{"compound": "Ag₆HfF₁₂ (silver hafnium fluoride)", "space_group": "R3̄, No. 148", "method": "r2SCAN", "vibrational entropy at 50 K [J/(mol K)]": 116, "vibrational entropy at 100 K [J/(mol K)]": 281, "vibrational entropy at 200 K [J/(mol K)]": 526, "vibrational entropy at 298 K [J/(mol K)]": 694, "vibrational entropy at 600 K [J/(mol K)]": 1009, "vibrational entropy at 1000 K [J/(mol K)]": 1248}
{"compound": "Bi₂S₃ (bismuth sulfide)", "space_group": "R3̄m, No. 166", "experiment": "Bi2S3 (bismuthinite, Pnma): standard entropy 200.4 J/(mol K) (298 K)", "method": "r2SCAN+rVV10", "vibrational entropy at 50 K [J/(mol K)]": 31.5, "vibrational entropy at 100 K [J/(mol K)]": 76.5, "vibrational entropy at 200 K [J/(mol K)]": 145.5, "vibrational entropy at 298 K [J/(mol K)]": 191.5, "vibrational entropy at 600 K [J/(mol K)]": 276.0, "vibrational entropy at 1000 K [J/(mol K)]": 339.5}
{"compound": "BaCuScSeS₂", "space_group": "Cmcm, No. 63", "method": "r2SCAN", "vibrational entropy at 50 K [J/(mol K)]": 24.6, "vibrational entropy at 100 K [J/(mol K)]": 73.2, "vibrational entropy at 200 K [J/(mol K)]": 153.0, "vibrational entropy at 298 K [J/(mol K)]": 207.6, "vibrational entropy at 600 K [J/(mol K)]": 308.4, "vibrational entropy at 1000 K [J/(mol K)]": 384.0}
{"compound": "CoNiSi4", "space_group": "P4/mmm", "method": "r2SCAN", "vibrational entropy at 50 K [J/(mol K)]": 3.0, "vibrational entropy at 100 K [J/(mol K)]": 19.8, "vibrational entropy at 200 K [J/(mol K)]": 70.8, "vibrational entropy at 298 K [J/(mol K)]": 115.8, "vibrational entropy at 600 K [J/(mol K)]": 210.6, "vibrational entropy at 1000 K [J/(mol K)]": 285.0}
{"compound": "Ca₂MoN₃ (calcium molybdenum nitride)", "space_group": "P1̄, No. 2", "method": "r2SCAN", "vibrational entropy at 50 K [J/(mol K)]": 7.2, "vibrational entropy at 100 K [J/(mol K)]": 31.8, "vibrational entropy at 200 K [J/(mol K)]": 85.2, "vibrational entropy at 298 K [J/(mol K)]": 127.8, "vibrational entropy at 600 K [J/(mol K)]": 219.0, "vibrational entropy at 1000 K [J/(mol K)]": 291.6}
{"compound": "Rb₅TlCl₆ (rubidium thallium chloride)", "space_group": "C2/m, No. 12", "method": "r2SCAN+rVV10", "vibrational entropy at 50 K [J/(mol K)]": 119, "vibrational entropy at 100 K [J/(mol K)]": 269, "vibrational entropy at 200 K [J/(mol K)]": 458, "vibrational entropy at 298 K [J/(mol K)]": 575, "vibrational entropy at 600 K [J/(mol K)]": 781, "vibrational entropy at 1000 K [J/(mol K)]": 934}
{"compound": "RbCON₄H", "space_group": "P1̄, No. 2", "method": "r2SCAN", "vibrational entropy at 50 K [J/(mol K)]": 27.2, "vibrational entropy at 100 K [J/(mol K)]": 64.0, "vibrational entropy at 200 K [J/(mol K)]": 115.2, "vibrational entropy at 298 K [J/(mol K)]": 152.8, "vibrational entropy at 600 K [J/(mol K)]": 240.0, "vibrational entropy at 1000 K [J/(mol K)]": 322.4}
{"compound": "CaAgF₃ (calcium silver fluoride)", "space_group": "Pnma, No. 62", "method": "r2SCAN", "vibrational entropy at 50 K [J/(mol K)]": 24.0, "vibrational entropy at 100 K [J/(mol K)]": 61.0, "vibrational entropy at 200 K [J/(mol K)]": 121.0, "vibrational entropy at 298 K [J/(mol K)]": 164.0, "vibrational entropy at 600 K [J/(mol K)]": 247.0, "vibrational entropy at 1000 K [J/(mol K)]": 309.5}
{"compound": "high-pressure clinoenstatite (MgSiO₃)", "space_group": "C2/c, No. 15", "experiment": "MgSiO3 (enstatite (orthorhombic), Pbca): standard entropy 66.17 J/(mol K) (298.15 K)", "method": "r2SCAN", "vibrational entropy at 50 K [J/(mol K)]": 1.5, "vibrational entropy at 100 K [J/(mol K)]": 9.0, "vibrational entropy at 200 K [J/(mol K)]": 36.0, "vibrational entropy at 298 K [J/(mol K)]": 63.5, "vibrational entropy at 600 K [J/(mol K)]": 130.5, "vibrational entropy at 1000 K [J/(mol K)]": 188.5}
{"compound": "La₂Ni₂O₅ (lanthanum nickel oxide)", "space_group": "C2/c, No. 15", "method": "r2SCAN+U", "vibrational entropy at 50 K [J/(mol K)]": 16.2, "vibrational entropy at 100 K [J/(mol K)]": 57.6, "vibrational entropy at 200 K [J/(mol K)]": 141.3, "vibrational entropy at 298 K [J/(mol K)]": 208.8, "vibrational entropy at 600 K [J/(mol K)]": 348.3, "vibrational entropy at 1000 K [J/(mol K)]": 459.0}
{"compound": "YbAgO2", "space_group": "R-3m", "method": "r2SCAN", "vibrational entropy at 50 K [J/(mol K)]": 18.0, "vibrational entropy at 100 K [J/(mol K)]": 42.8, "vibrational entropy at 200 K [J/(mol K)]": 82.8, "vibrational entropy at 298 K [J/(mol K)]": 113.6, "vibrational entropy at 600 K [J/(mol K)]": 176.8, "vibrational entropy at 1000 K [J/(mol K)]": 226.4}
{"compound": "Ag₂GeTeO₆", "space_group": "R3, No. 146", "method": "r2SCAN", "vibrational entropy at 50 K [J/(mol K)]": 31, "vibrational entropy at 100 K [J/(mol K)]": 79, "vibrational entropy at 200 K [J/(mol K)]": 162, "vibrational entropy at 298 K [J/(mol K)]": 231, "vibrational entropy at 600 K [J/(mol K)]": 381, "vibrational entropy at 1000 K [J/(mol K)]": 502}
{"compound": "Cu₂BS₃", "space_group": "Cc, No. 9", "method": "r2SCAN", "vibrational entropy at 50 K [J/(mol K)]": 11.4, "vibrational entropy at 100 K [J/(mol K)]": 39.6, "vibrational entropy at 200 K [J/(mol K)]": 96.0, "vibrational entropy at 298 K [J/(mol K)]": 141.6, "vibrational entropy at 600 K [J/(mol K)]": 235.8, "vibrational entropy at 1000 K [J/(mol K)]": 309.6}
{"compound": "LaAsP₄", "space_group": "P2₁/m, No. 11", "method": "r2SCAN", "vibrational entropy at 50 K [J/(mol K)]": 19.2, "vibrational entropy at 100 K [J/(mol K)]": 55.8, "vibrational entropy at 200 K [J/(mol K)]": 121.2, "vibrational entropy at 298 K [J/(mol K)]": 170.4, "vibrational entropy at 600 K [J/(mol K)]": 267.6, "vibrational entropy at 1000 K [J/(mol K)]": 342.6}
{"compound": "zeta′-Au₅Sn", "method": "r2SCAN", "vibrational entropy at 50 K [J/(mol K)]": 85.2, "vibrational entropy at 100 K [J/(mol K)]": 169.8, "vibrational entropy at 200 K [J/(mol K)]": 268.2, "vibrational entropy at 298 K [J/(mol K)]": 326.4, "vibrational entropy at 600 K [J/(mol K)]": 430.8, "vibrational entropy at 1000 K [J/(mol K)]": 507.0}
{"compound": "RaAl₄S₇ (radium aluminum sulfide)", "space_group": "Pmn2₁, No. 31", "method": "r2SCAN", "vibrational entropy at 50 K [J/(mol K)]": 41, "vibrational entropy at 100 K [J/(mol K)]": 110, "vibrational entropy at 200 K [J/(mol K)]": 233, "vibrational entropy at 298 K [J/(mol K)]": 328, "vibrational entropy at 600 K [J/(mol K)]": 520, "vibrational entropy at 1000 K [J/(mol K)]": 668}
{"compound": "A-type La₂O₃", "experiment": "standard entropy 128.03 J/(mol K) (298 K)", "method": "r2SCAN", "vibrational entropy at 50 K [J/(mol K)]": 12.0, "vibrational entropy at 100 K [J/(mol K)]": 39.0, "vibrational entropy at 200 K [J/(mol K)]": 91.5, "vibrational entropy at 298 K [J/(mol K)]": 132.0, "vibrational entropy at 600 K [J/(mol K)]": 212.0, "vibrational entropy at 1000 K [J/(mol K)]": 274.5}
{"compound": "Mn-Au compound Mn₂Au", "space_group": "I4/mmm, No. 139", "method": "r2SCAN", "vibrational entropy at 50 K [J/(mol K)]": 12.3, "vibrational entropy at 100 K [J/(mol K)]": 38.4, "vibrational entropy at 200 K [J/(mol K)]": 80.1, "vibrational entropy at 298 K [J/(mol K)]": 108.0, "vibrational entropy at 600 K [J/(mol K)]": 158.7, "vibrational entropy at 1000 K [J/(mol K)]": 196.8}
{"compound": "NaVO₂F₂", "space_group": "P2₁, No. 4", "method": "r2SCAN", "vibrational entropy at 100 K [J/(mol K)]": 36.6, "vibrational entropy at 200 K [J/(mol K)]": 90.0, "vibrational entropy at 298 K [J/(mol K)]": 133.2, "vibrational entropy at 600 K [J/(mol K)]": 223.8, "vibrational entropy at 1000 K [J/(mol K)]": 296.4}
{"compound": "Ta₅S₈ (tantalum sulfide)", "space_group": "P6₃/mmc, No. 194", "method": "r2SCAN", "vibrational entropy at 50 K [J/(mol K)]": 23, "vibrational entropy at 100 K [J/(mol K)]": 87, "vibrational entropy at 200 K [J/(mol K)]": 221, "vibrational entropy at 298 K [J/(mol K)]": 326, "vibrational entropy at 600 K [J/(mol K)]": 537, "vibrational entropy at 1000 K [J/(mol K)]": 699}
{"compound": "Li₂EuSiO₄", "space_group": "P3₁21, No. 152", "method": "r2SCAN", "vibrational entropy at 50 K [J/(mol K)]": 8.8, "vibrational entropy at 100 K [J/(mol K)]": 31.2, "vibrational entropy at 200 K [J/(mol K)]": 84.8, "vibrational entropy at 298 K [J/(mol K)]": 134.4, "vibrational entropy at 600 K [J/(mol K)]": 248.0, "vibrational entropy at 1000 K [J/(mol K)]": 343.2}
{"compound": "ScB₄ (scandium boride)", "space_group": "P4/mbm, No. 127", "method": "r2SCAN", "vibrational entropy at 50 K [J/(mol K)]": 2.0, "vibrational entropy at 100 K [J/(mol K)]": 12.0, "vibrational entropy at 200 K [J/(mol K)]": 36.5, "vibrational entropy at 298 K [J/(mol K)]": 60.5, "vibrational entropy at 600 K [J/(mol K)]": 122.0, "vibrational entropy at 1000 K [J/(mol K)]": 178.5}
{"compound": "Cs₂CrF₆ (cesium chromium fluoride)", "space_group": "Fm3̄m, No. 225", "method": "r2SCAN+U", "vibrational entropy at 50 K [J/(mol K)]": 54.9, "vibrational entropy at 100 K [J/(mol K)]": 121.5, "vibrational entropy at 200 K [J/(mol K)]": 222.3, "vibrational entropy at 298 K [J/(mol K)]": 295.2, "vibrational entropy at 600 K [J/(mol K)]": 439.2, "vibrational entropy at 1000 K [J/(mol K)]": 550.8}
{"compound": "CsCa(CO3)F", "space_group": "P-62m", "method": "r2SCAN", "vibrational entropy at 50 K [J/(mol K)]": 18.2, "vibrational entropy at 100 K [J/(mol K)]": 57.4, "vibrational entropy at 200 K [J/(mol K)]": 123.9, "vibrational entropy at 298 K [J/(mol K)]": 172.2, "vibrational entropy at 600 K [J/(mol K)]": 270.9, "vibrational entropy at 1000 K [J/(mol K)]": 352.1}